First-principles data

When Ru₂MgO₆ (P4₂/mnm, tetragonal) is calculated with r²SCAN + spin-orbit coupling, the magnetic anisotropy constant is -2.67 MJ/m³ and the magnetic anisotropy energy is -0.80 meV per magnetic atom.

When NaIF₆ (R3̄, rhombohedral) is calculated with DFT-HSE06, the theoretical least direct gap is 5.48 eV, the theoretical band gap with spin-orbit coupling is 4.99 eV and the theoretical least direct gap with spin-orbit coupling is 5.03 eV.

When La5Tc2O12 (C2/m) is calculated with DFT-r2SCAN, the electron density of states mass is 7.3 m_e, the effective density of conduction states at 300 K is 4.9e+20 per cm³, the distance to the next conduction band of its spin is 0.96 eV, the hole mass is 21 m_e, the hole density of states mass is 13 m_e and the effective density of valence states at 300 K is 1.1e+21 per cm³.

We ran DFT-r2SCAN on MgTe3O8 (C2/c) and found that its electron effective mass is 0.54 m_e.

When a Mg₂Y/6H-SiC(0001̄) stack is calculated with r²SCAN with HSE06 band edges (remark: this method failed its lab check), the electron barrier is 1.34 eV and the hole barrier is 1.57 eV.

When an atomically thin sheet of InScS₃ (Cmc2₁, orthorhombic) (1 layer) is calculated with r²SCAN+rVV10, the hole mass (harmonic mean over directions) is 0.431 m_e.

We ran DFT-HSE06 on the B_Si–Ti_Hf center in zircon-type hafnium orthosilicate (remark: the host may rearrange around B_Si–Ti_Hf(+2)) and found that its binding energy (positive if they attract) (Fermi level at the valence band's top) is 0.37 eV.

When BaAs₂O₆ (P3̄1m, trigonal) (at 300 K) is calculated with DFT-r2SCAN, the median speed (heat carriers along the best direction) is 2.5 km/s and the median lifetime (heat carriers along the best direction) is 6.8 ps.

We ran vdW-DF-cx on Al₂Mg₃O₆ (R3m, rhombohedral) (remark: doubtful: it includes the strain energy of another functional's geometry) and found that its formation energy is -2.9 eV/atom.

We ran DFT-r2SCAN on TiAlLaO₅ (C2/c, monoclinic) (-3% biaxial strain in the (001) plane) (remark: doubtful) and found that its electron effective mass is 3.74 m_e.

When Sn₂In₃PtY₃ (P6̄2m, hexagonal) is calculated with DFT-r2SCAN, the interband ε2 (0.5 eV) is 19, the interband ε2 (0.75 eV) is 14, the interband ε2 (1 eV) is 14, the interband ε2 (1.25 eV) is 21, the interband ε2 (1.5 eV) is 25 and the interband ε2 (2 eV) is 24.

When K3Tl(SeO4)2 (P-3m1) is calculated with r²SCAN shifted to the HSE06 gap, the onset of direct absorption at 1 per μm is 5.13 eV, the theoretical onset above band gap is 0.33 eV, the onset of direct absorption at 10 per μm is 5.22 eV, the direct absorption at 589 nm is 0.00 per μm and the efficiency of an ideal solar cell 0.5 μm thick by direct absorption is 0.0 %.

We ran DFT-r2SCAN on β-cuprous iodide (P6₃mc, hexagonal) and found that its powder d is 2.88 pm/V, its largest d with pump and harmonic polarised alike is 3.30 pm/V and its Miller ratio is 0.028 pm/V.

We ran r²SCAN+rVV10 on PuAgTlCl₅ (C2/c, monoclinic) and found that its electron density of states mass is 12 m_e, its effective density of conduction states at 300 K is 9.9e+20 per cm³, its distance to the next conduction band of its spin is 0.00 eV, its distance to the conduction bottom of the other spin is 1.52 eV, its hole density of states mass is 27 m_e and its effective density of valence states at 300 K is 3.6e+21 per cm³.

We ran B3LYP on BeZn₁₁Cd₁₁CaO₂₄ (P1, triclinic) and found that its volume is 14 Å³/atom.

We ran r²SCAN shifted to the HSE06 gap on UMgPb₂O₆ (P2₁/c, monoclinic) and found that its refractive index at 589 nm (nearly perpendicular to the ab plane) is 2.34, its refractive index at 589 nm (along b) is 2.39 and its refractive index at 589 nm (at 4° from a) is 2.42.